Computed values

crystal, space group, method, result
BaHgO2, "R-3m, rhombohedral", r2SCAN, cell volume (hexagonal axes) 286.0 Å³; number of formula units Z 3
Cr4InGaC2, "P-6m2, hexagonal", r2SCAN, cell volume (8 atoms) 101.4 Å³